According to PBEsol, a two-dimensional structure of Sn3S4Se2 (remark: doubtful) has an electron effective mass of 0.35 m0.
At the r2SCAN level, Li2Sc2PaSe6 (space group C2/m, no. 12) shows an electron DOS effective mass of 1.1 m0, an effective density of states in the conduction band at 300 K of 2.9e+19 per cm³, an energy offset of the next same-spin conduction band of 0.22 eV, an E_CBM(opposite spin) − E_CBM of 0.09 eV, an effective hole mass of 49 m0 and a density of states effective mass of holes of 14 m0.
At the r2SCAN level, the (100) surface of MgWRu2 (space group Fm-3m) (ending in half a plane of Ru over MgW) shows an isotropic surface stress f (tensile positive) of 1.9 N/m.
According to r2SCAN+rVV10, Rb2BaCdBi2 (space group Pmc2_1, no. 26) has an average Bader charge of Rb of 0.69 e, an average Bader charge of Ba of 1.26 e, an average Bader charge of Cd of 0.07 e and an average Bader charge of Bi of -1.35 e.
According to r2SCAN+rVV10, CsYCuBr5 (space group C2/c, no. 15) has a per-atom electron population of the occupied Cs(5p) states of 6.0, a normalized first moment of the occupied Cs 5p projected density of states about the VBM of -8.03 eV, a per-atom electron population of the occupied Y(4d) states of 1.7, a per-atom electron population of the occupied Cu(3d) states of 9.9, a normalized first moment of the occupied Cu 3d projected density of states about the VBM of -0.47 eV and a per-atom electron population of the occupied Br(4p) states of 5.5.
According to rev-vdW-DF2, Sb_{Te}^× (next to 2 Bi and 4 Sb) in BiSb5Se6Te3 (space group P1, no. 1) (30-atom cell, μi = μi(pure element)) (remark: doubtful: it includes the strain energy of another functional's geometry) has a ΔEf of 1.0 eV.
According to r2SCAN + spin-orbit coupling, electrons as charge carriers in ordered Ga1.75Al0.25O3 (space group P-1, no. 2) has a peak relaxation-time-normalized power factor at 300 K of 2.2 ×10¹⁰ W/(m K² s), a peak relaxation-time-normalized power factor at 600 K of 6.1 ×10¹⁰ W/(m K² s) and a peak relaxation-time-normalized power factor at 900 K of 11 ×10¹⁰ W/(m K² s).
According to r2SCAN, CaLa2Sn2 (space group P4/mbm) (remark: metallic, and in good metals electrons carry most of the heat) has a K/G of 1.38, a compressional wave velocity of 4.23 km/s, a transverse acoustic velocity of 2.57 km/s, an average sound velocity of 2.84 km/s, a Debye temperature (ΘD) of 264 K and a minimum lattice thermal conductivity κ_min of 0.51 W/(m K).